First-principles data

crystal  space group  functional  heat capacity Cv at 50 K [J/(mol K)]  heat capacity Cv at 100 K [J/(mol K)]  heat capacity Cv at 200 K [J/(mol K)]  heat capacity Cv at 298 K [J/(mol K)]  heat capacity Cv at 600 K [J/(mol K)]  heat capacity Cv at 1000 K [J/(mol K)]  expt.
orthorhombic SrAg2SnSe4  I222, No. 23  r2SCAN+rVV10  104.0  156.8  185.6  192.8  197.6  199.2  -
trigonal Ca2SF2  P-3m1, No. 164  DFT (r2SCAN)  15.0  57.0  99.0  112.0  121.5  123.5  -
rhombohedral Zr3Al4C6  R-3m, No. 166  DFT (r2SCAN)  14  69  168  228  294  312  -
Ni2Mo3O8  P63mc  r2SCAN+U  22  78  179  237  296  313  -
GeO2  I-42d  DFT (r2SCAN)  9.9  23.1  41.1  52.2  66.6  71.4  GeO2 (phase not stated): heat capacity = 52.1 J/(mol K) (298 K)
monoclinic MnP2O6 (manganese(II) metaphosphate)  C2/c, No. 15  r2SCAN+U  21.6  56.7  109.8  143.1  190.8  210.6  -
triclinic MgNiP2O7  P-1, No. 2  r2SCAN+U  19  64  134  176  235  258  -
cubic Sr4As2Te  Fd-3m, No. 227  r2SCAN+rVV10  84.7  139.3  164.5  170.1  173.6  174.3  -
hexagonal ordered K2NaSb0.5As0.5  P-6m2, No. 187  r2SCAN+rVV10  50.4  81.2  94.4  97.2  99.2  99.6  -
monoclinic Y4Al2O9  -  DFT (r2SCAN)  36  111  222  280  344  363  -
tetragonal Ba2AgSbO6  I4/m, No. 87  DFT (r2SCAN)  49  111  177  208  237  245  -
PbFCl-type samarium oxide chloride (SmOCl)  -  DFT (r2SCAN)  16.5  36.9  56.7  64.8  72.0  73.8  -
EuCrO4  I41/amd  DFT (r2SCAN)  24.6  58.2  94.8  114.0  137.4  144.6  -
monoclinic Ca2Ag3RuO6  C2/m, No. 12  DFT (r2SCAN)  62  119  202  244  283  293  -
rhombohedral Sr3MoO6  R-3, No. 148  DFT (r2SCAN)  37  94  168  203  235  244  -
monoclinic potassium hexabromotellurate(IV) (K2TeBr6)  -  r2SCAN+rVV10  129.6  188.1  214.2  219.6  223.2  224.1  -
orthorhombic Ag2FeF5  Immm, No. 71  r2SCAN+U  56.8  107.2  156.8  176.8  192.8  196.8  -
CrAu4  I4/m  DFT (r2SCAN)  66.0  102.0  118.0  121.5  124.0  124.5  -
tetragonal Sr2CuGaO3S  P4/nmm, No. 129  DFT (r2SCAN)  40.8  95.2  150.4  172.8  192.0  196.8  -
Mg(NO3)2  Pa-3  DFT (r2SCAN)  27.9  70.2  110.7  135.9  181.8  205.2  heat capacity = 33.9 cal/(mol K) (298 K)
Ba4Ir2O9  P-3m1  DFT (r2SCAN)  88  176  268  314  356  368  -
cubic ordered Hg0.25Cd0.75Te  P-43m, No. 215  r2SCAN+rVV10  27.6  41.4  47.4  48.8  49.6  49.8  -
Sc3MgRu2  P4/mmm  DFT (r2SCAN)  30.0  87.0  128.4  139.2  147.0  148.8  -
monoclinic C2H5N3OS  P21/c, No. 14  r2SCAN+rVV10  32  60  97  127  192  235  -